Simulation summary

Q: What does r²SCAN give for MgH (space group P$\bar{3}$m1)?
A: The cell volume V is 49.56 Å³ and the number of formula units Z is 2.

Task: estimate the r²SCAN result for RuIn$_2$O$_5$ (space group P1).
Answer: cell volume (48 atoms) 583.7 Å³

Task: estimate the r²SCAN result for Pu$_3$CaCs$_4$O$_{12}$ (space group Im$\bar{3}$m).
Answer: unit cell volume 672.8 Å³ and number of atoms in the cell 40

Task: estimate the r²SCAN result for Hf$_3$Te (space group P4/nmm).
Answer: conventional cell volume 196.1 Å³ and number of formula units Z 2

Q: What does HSE06 give for NiGe (space group P2$_1$3)?
A: The unit-cell volume is 101.6 Å³, the number of formula units Z is 4 and the volume per atom is 12.70 Å³.

Q: What does r²SCAN give for Zr2TaAuN (space group P4/mmm)?
A: The volume of the conventional unit cell is 83.94 Å³, the number of formula units Z is 1 and the volume per atom is 16.79 Å³.

Q: What does HSE12 give for ZnIr$_3$ (space group P$\bar{6}$m2)?
A: The volume of the unit cell (4 atoms) is 55.41 Å³.

Task: estimate the r²SCAN+rVV10 result for Sn$_3$SrSb$_4$ (space group Pnma).
Answer: unit cell volume 1028 Å³, number of formula units Z 4 and volume per atom 32.11 Å³

Task: estimate the PBE+D3 result for Cu$_3$YBa$_2$O$_7$ (space group Pmmm).
Answer: volume of the unit cell 172.1 Å³, number of atoms in the cell 13 and volume per atom 13.24 Å³

Task: estimate the r²SCAN result for Co$_5$Ta$_2$B$_2$P (space group P4/mbm).
Answer: cell volume V 213.6 Å³ and number of formula units Z 2

Q: What does r²SCAN+rVV10 give for Zr$_3$In$_2$C$_2$Bi$_2$ (space group R$\bar{3}$m)?
A: The unit cell volume (hexagonal axes, Z = 3) is 579.1 Å³ and the volume per atom is 21.45 Å³.

Q: What does SevenNet-l3i5+D3(BJ) (machine-learned potential) give for Cs2CdSeSO6 (space group R3m)?
A: The conventional cell volume (hexagonal axes, Z = 3) is 611.1 Å³.